DFT results

formula & space group & functional & result \\
\hline
Cd2Mg3ZnS2Se4 & P1 & DFT (PBEsol) & conventional cell volume 298.8 Å³; number of formula units Z 1; volume per atom 24.90 Å³ \\
Y2RhSi3 & P6/mmm & r2SCAN meta-GGA & conventional cell volume 230.2 Å³; number of formula units Z 2; volume per atom 19.18 Å³ \\
Ta3Te2 & I4/mmm & rev-vdW-DF2 & conventional cell volume 224.3 Å³; number of formula units Z 2; volume per atom 22.43 Å³ \\
Ti3Ge & Cmcm & r2SCAN meta-GGA & conventional cell volume (Z = 4) 255.6 Å³ \\
UTaN3 & Pnma & r2SCAN meta-GGA & conventional cell volume (Z = 4) 245.2 Å³; volume per atom 12.26 Å³ \\
LuGaF6 & R-3 & SevenNet-0 (machine-learned potential) & conventional cell volume (hexagonal axes, Z = 3) 384.0 Å³; volume per atom 16.00 Å³ \\
TaVSe5 & P2/m & DFT (PBEsol) & conventional cell volume 376.7 Å³; number of formula units Z 2 \\
Li2MgSnS4 & P4122 & r2SCAN meta-GGA & conventional cell volume (32 atoms) 577.0 Å³; volume per atom 18.03 Å³ \\
CrNi3 & R-3m & DFT (PBE) & conventional cell volume (hexagonal axes) 132.1 Å³; number of formula units Z 3 \\
WIr3 & Pm-3m & r2SCAN meta-GGA & conventional cell volume (4 atoms) 57.96 Å³ \\
YSc2AlN4 & Cccm & PET-OMAD-S (machine-learned potential) & conventional cell volume (Z = 4) 364.8 Å³ \\
Pb2TiSnO6 & Amm2 & DFT (PBE) & conventional cell volume (Z = 2) 278.0 Å³ \\
LiBrF & I4/mmm & DFT-LDA & conventional cell volume (Z = 4) 192.8 Å³ \\
cubic perovskite LiSrH3 & - & DFT (PBEsol) & conventional cell volume (Z = 1) 52.92 Å³ \\
CaHg2B6O12 & P-1 & HSE06 hybrid DFT & conventional cell volume 522.9 Å³; number of atoms in the cell 42; volume per atom 12.45 Å³ \\
Cd2BaP2 & I4/mmm & PET-MAD-S 1.6 (machine-learned potential) & conventional cell volume 248.0 Å³; number of atoms in the cell 10; volume per atom 24.80 Å³ \\
Sn3GeO8 & C2/m & PET-OMat-S (machine-learned potential) & conventional cell volume 284.9 Å³; number of formula units Z 2 \\
RhSi & P21/c & PET-OMAD-S (machine-learned potential) & conventional cell volume 103.9 Å³; number of formula units Z 4 \\
ScRhIrAl & F-43m & r2SCAN meta-GGA & conventional cell volume 237.6 Å³; number of formula units Z 4 \\
MgCdZnO3 & P2_1/m & r2SCAN meta-GGA & conventional cell volume (Z = 2) 128.6 Å³ \\
Rh4InSe8 & F-43m & r2SCAN+D3(BJ)-ATM & conventional cell volume 1174 Å³; number of formula units Z 4; volume per atom 22.58 Å³ \\
NiB & I4_1/amd & DFT (PBEsol) & conventional cell volume (16 atoms) 125.7 Å³ \\
ZrTaIr2 & P4/mmm & DFT (PBE) & conventional cell volume 68.12 Å³; number of formula units Z 1; volume per atom 17.03 Å³ \\
LaYCu4Si4 & Cmmm & MACE-MPA-0 (machine-learned potential) & conventional cell volume 332.6 Å³; number of atoms in the cell 20 \\
TiHf2NbC4 & C2/m & r2SCAN meta-GGA & conventional cell volume 185.3 Å³; number of formula units Z 2 \\
CaCoNiSi2 & I-4m2 & r2SCAN+rVV10 & conventional cell volume (10 atoms) 147.6 Å³; volume per atom 14.76 Å³ \\
Tb4GaS3 & Pm-3m & r2SCAN meta-GGA & conventional cell volume (8 atoms) 178.7 Å³; volume per atom 22.34 Å³ \\
inverse Heusler Fe2CoGa & - & r2SCAN meta-GGA & conventional cell volume (Z = 4) 187.6 Å³ \\
In4Al4PNAs6 & I-42m & DFT (PBEsol) & conventional cell volume (32 atoms) 745.3 Å³ \\
HgCd2S3 & Cc & HSE06+D3 & conventional cell volume (24 atoms) 591.4 Å³ \\
MgHfTiAg & Cmm2 & r2SCAN meta-GGA & conventional cell volume 154.5 Å³; number of formula units Z 2; volume per atom 19.32 Å³ \\
MnCo2Ni & Pmm2 & DFT (PBE) & conventional cell volume 44.34 Å³; number of formula units Z 1 \\